| crystal | symmetry | functional | remark | result |
|---|---|---|---|---|
| Ni4Co2B | P2_1/c | r²SCAN | the magnetic order is undecided | largest atomic moment 2.01 μB; magnetisation 0.77 T; size of the spin polarisation at Fermi level 44 %; lead of parallel spins over the best other order 0.0 meV per magnetic atom |
| YMnBi2 | P4/nmm | r²SCAN | - | largest atomic moment 4.24 μB; magnetisation 0.00 T; size of the spin polarisation at Fermi level 0.00 %; lead of parallel spins over the best other order -4 meV per magnetic atom |
| PdNiBa2O5 | C2/c | r²SCAN+U | - | largest atomic moment 0.85 μB; magnetisation 0.00 T; lead of parallel spins over the best other order -18 meV per magnetic atom |
| Ti3Mg2 | C2/m | r²SCAN | - | largest atomic moment 0.81 μB; magnetisation 0.00 T; size of the spin polarisation at Fermi level 0.00 % |
| Ir2Ag2O5 | C2/m | r²SCAN | - | largest atomic moment 0.42 μB; magnetisation 0.00 T; lead of parallel spins over the best other order -6 meV per magnetic atom |
| MnCu4Te4 | I-42m | r²SCAN+U | - | largest atomic moment 4.29 μB; magnetisation 0.22 T; size of the spin polarisation at Fermi level 21 %; lead of parallel spins over the best other order 18 meV per magnetic atom |
| Fe3MnCs4O8 | P4_2/m | HSE06 | - | largest atomic moment 3.73 μB; magnetisation 0.04 T; lead of parallel spins over the best other order -210 meV per magnetic atom |
| Co2Sb2O5 | Pmn21 | r²SCAN+U+rVV10 | - | largest atomic moment 2.51 μB; magnetisation 0.00 T; lead of parallel spins over the best other order -36 meV per magnetic atom |